DFT results

crystal & symmetry & case & functional & remark & result & measured \\
\hline
CsCl-type IrSc & - & - & first-order quasi-harmonic phonons in HSE06 (with r²SCAN's k-mesh correction) & - & average linear thermal expansion coefficient at room temperature (HSE06) 7.0 ×10⁻⁶ K⁻¹; HSE06 mean CLTE, 300 K to 1000 K 7.4 ×10⁻⁶ K⁻¹; average Grüneisen parameter at room temperature (HSE06) 1.65; rate of pressure rise with temperature at constant volume (HSE06, 300 K) 3.84 MPa/K; K_R (300 K, HSE06) 180.0 GPa; heat capacity at constant pressure at 300 K by HSE06 46.8 J/(mol K) & - \\
LiCdPO4 & Pna21 & - & r2SCAN & - & heat capacity at constant volume (50 K) 21.7 J/(mol K); heat capacity at constant volume (100 K) 54.6 J/(mol K); heat capacity at constant volume (200 K) 97.3 J/(mol K); heat capacity at constant volume (298 K) 121.8 J/(mol K); heat capacity at constant volume (600 K) 154.7 J/(mol K); heat capacity at constant volume (1000 K) 166.6 J/(mol K) & - \\
AlFeN2 & P-4m2 & - & r²SCAN, quasi-harmonic to first order, at constant pressure, with the electrons' part, if any & - & C_P (r²SCAN, T = 300 K) 67.6 J/(mol K) & - \\
MoVSe4 & P-6m2 & on the lattice of MoVS4 & PBEsol+DMFT & - & Sommerfeld coefficient γ 12.564 mJ/(mol K²) & - \\
RhIn2 & Fm-3m & - & PBEsol+DMFT & - & Sommerfeld coefficient γ 3.738 mJ/(mol K²) & - \\
Li3Pd8Pt & R-3m & - & PBEsol+DMFT & - & Sommerfeld coefficient γ 15.40 mJ/(mol K²) & - \\
Ni2O12RuSr6 & C2/m & - & r²SCAN+U & - & energy above hull (E_hull) 1 meV per atom; density of states at the Fermi level 0.29 per eV per atom; band-structure Sommerfeld coefficient γ_band 14.3 mJ/(mol K²); mass per unit volume 5.60 g/cm3 & - \\
B2K3O12Ta3 & P-62m & - & r2SCAN & - & phonon entropy S_ph(50 K) 34 J/(mol K); phonon entropy S_ph(100 K) 122 J/(mol K); phonon entropy S_ph(200 K) 290 J/(mol K); phonon entropy S_ph(298 K) 422 J/(mol K); phonon entropy S_ph(600 K) 708 J/(mol K); phonon entropy S_ph(1000 K) 944 J/(mol K) & - \\
FePt6V & P4/mmm & - & r2SCAN & - & energy above hull (E_hull) 0.0 meV per atom; atomisation energy per atom 5.85 eV atom⁻¹; density of states at the Fermi level 0.71 per eV per atom; band-structure Sommerfeld coefficient γ_band 13.36 mJ/(mol K²); mass per unit volume 18 g/cm3; formation enthalpy with spin-orbit coupling -0.404 eV atom⁻¹ & - \\
Rh5W3 & Cmmm & - & r2SCAN & - & energy above hull (E_hull) 86 meV per atom; atomisation energy per atom 6.55 eV atom⁻¹; density of states at the Fermi level 0.79 per eV per atom; band-structure Sommerfeld coefficient γ_band 14.88 mJ/(mol K²); mass per unit volume 15.38 g/cm3; formation enthalpy with spin-orbit coupling -0.152 eV atom⁻¹ & - \\
amorphous Ni62Zr25Si13 & - & - & r2SCAN & a learned potential made the glass & vibrational entropy S_vib at room temperature 3.74 k_B per atom; ZPVE 35.6 meV per atom & - \\
AuLaSn & P6_3mc & - & r2SCAN & - & energy above hull (E_hull) 0.0 meV per atom; atomisation energy per atom 4.49 eV atom⁻¹; density of states at the Fermi level 0.11 per eV per atom; band-structure Sommerfeld coefficient γ_band 0.78 mJ/(mol K²); mass per unit volume 9.53 g/cm3; formation enthalpy with spin-orbit coupling -0.972 eV atom⁻¹ & - \\
Li2C2N8·2H2O & P-1 & - & r²SCAN+rVV10 & - & heat capacity at constant volume (50 K) 32 J/(mol K); heat capacity at constant volume (100 K) 83 J/(mol K); heat capacity at constant volume (200 K) 153 J/(mol K); heat capacity at constant volume (298 K) 207 J/(mol K); heat capacity at constant volume (600 K) 317 J/(mol K); heat capacity at constant volume (1000 K) 378 J/(mol K) & - \\
Rb2HCl & P4/mmm & - & LDA & - & mean linear expansion coefficient α at room temperature 29.25 ×10⁻⁶ K⁻¹; Grüneisen parameter at room temperature 1.330; C_p at room temperature 93.56 J/(mol K); 298.15 K entropy 159.40 J/(mol K) & - \\
AlCoFeO4 & P4_122 & - & r²SCAN+U & - & heat capacity at constant volume (50 K) 9.8 J/(mol K); heat capacity at constant volume (100 K) 37.8 J/(mol K); heat capacity at constant volume (200 K) 94.5 J/(mol K); heat capacity at constant volume (298 K) 126.7 J/(mol K); heat capacity at constant volume (600 K) 160.3 J/(mol K); heat capacity at constant volume (1000 K) 169.4 J/(mol K) & - \\
AgF11Rh2 & I4/mcm & - & r2SCAN & - & energy above hull (E_hull) 48 meV per atom; atomisation energy per atom 3.19 eV atom⁻¹; density of states at the Fermi level 0.52 per eV per atom; band-structure Sommerfeld coefficient γ_band 17.1 mJ/(mol K²); mass per unit volume 4.31 g/cm3 & - \\
V2CrCo & P4/mmm & - & PBEsol+DMFT & - & Sommerfeld coefficient γ 15.428 mJ/(mol K²) & - \\
Cr3GaMn2Se8 & R-3m & - & r²SCAN, quasi-harmonic to first order, at constant pressure, with the electrons' part, if any & - & C_P (r²SCAN, T = 300 K) 330 J/(mol K) & - \\
Co3Mn5Nb3Zn & P3m1 & -0.75% axial strain in the [0001] direction & PBEsol+DMFT & - & Sommerfeld coefficient γ 45.22 mJ/(mol K²) & - \\
CrMnFeGa & F-43m & - & r2SCAN & - & energy above hull (E_hull) 98 meV per atom; atomisation energy per atom 3.59 eV atom⁻¹; density of states at the Fermi level 0.62 per eV per atom; band-structure Sommerfeld coefficient γ_band 5.88 mJ/(mol K²); mass per unit volume 7.54 g/cm3 & - \\
Ge2MgSr3 & Ibam & - & r2SCAN & - & heat capacity at constant volume (50 K) 65.4 J/(mol K); heat capacity at constant volume (100 K) 114.0 J/(mol K); heat capacity at constant volume (200 K) 138.6 J/(mol K); heat capacity at constant volume (298 K) 144.6 J/(mol K); heat capacity at constant volume (600 K) 148.2 J/(mol K); heat capacity at constant volume (1000 K) 149.4 J/(mol K) & - \\
K2MnU2S6 & C2/m & - & r²SCAN+rVV10 & - & energy above hull (E_hull) 39 meV per atom; atomisation energy per atom 4.86 eV atom⁻¹; density of states at the Fermi level 0.20 per eV per atom; band-structure Sommerfeld coefficient γ_band 5.1 mJ/(mol K²); mass per unit volume 4.49 g/cm3; formation enthalpy with spin-orbit coupling -1.614 eV atom⁻¹ & - \\
NVZr3 & C2/m & - & PBEsol+DMFT & - & Sommerfeld coefficient γ 12.705 mJ/(mol K²) & - \\
Ba2MgReO6 & Fm-3m & - & r2SCAN & - & energy above hull (E_hull) 0.0 meV per atom; atomisation energy per atom 5.75 eV atom⁻¹; density of states at the Fermi level 0.40 per eV per atom; band-structure Sommerfeld coefficient γ_band 9.3 mJ/(mol K²); mass per unit volume 7.31 g/cm3; formation enthalpy with spin-orbit coupling -2.707 eV atom⁻¹ & - \\
Ca2CuGe6 & Amm2 & - & r2SCAN & - & energy above hull (E_hull) 113 meV per atom; atomisation energy per atom 3.76 eV atom⁻¹; density of states at the Fermi level 0.33 per eV per atom; band-structure Sommerfeld coefficient γ_band 7.02 mJ/(mol K²); mass per unit volume 5.25 g/cm3 & - \\
Ba4AuIn2 & I4/mmm & - & r2SCAN & - & energy above hull (E_hull) 62 meV per atom; atomisation energy per atom 2.86 eV atom⁻¹; density of states at the Fermi level 0.71 per eV per atom; band-structure Sommerfeld coefficient γ_band 11.76 mJ/(mol K²); mass per unit volume 5.74 g/cm3; formation enthalpy with spin-orbit coupling -0.515 eV atom⁻¹ & - \\
Ba3Rh4Sb4 & Immm & - & r²SCAN+rVV10 & - & energy above hull (E_hull) 80 meV per atom; atomisation energy per atom 4.53 eV atom⁻¹; density of states at the Fermi level 0.66 per eV per atom; band-structure Sommerfeld coefficient γ_band 17.1 mJ/(mol K²); mass per unit volume 7.65 g/cm3; formation enthalpy with spin-orbit coupling -0.783 eV atom⁻¹ & - \\
HfSiTi & P4/nmm & - & PBEsol+DMFT & - & Sommerfeld coefficient γ 7.401 mJ/(mol K²) & - \\
C4FeSc3 & Immm & double counting: fixed, bands: pbesol, kelvin: 600 & PBEsol+DMFT at 600 K with a fixed double counting, paramagnetic & - & PM-state E_gap (DMFT) 0.0 eV; ratio of the DMFT effective mass to the band mass 1.44; Sommerfeld constant per formula unit calculated within DMFT 10.9 mJ/(mol K²); largest screened local moment along one axis from paramagnetic DMFT 0.50 μB; highest DMFT-calculated instantaneous local moment along the quantization axis 1.80 μB & C4FeSc3 (Immm): band gap = 0 eV (a metal, no gap), Sommerfeld coefficient = 16.96 mJ/(mol K²) \\
AsLaORu & P4/nmm & - & PBEsol+DMFT & - & Sommerfeld coefficient γ 2.964 mJ/(mol K²) & - \\
CaFeNiAs2 & - & (100) film, about 8 Å thick, with P for the outermost As & PBEsol+DMFT & - & Sommerfeld coefficient γ 23.670 mJ/(mol K²) & - \\
Ga2Hf9MgSb4 & I-42m & element: Sb & r²SCAN+rVV10, harmonic, at constant volume & - & C_v (r2SCAN, harmonic, T = 298 K) 382 J/(mol K) & - \\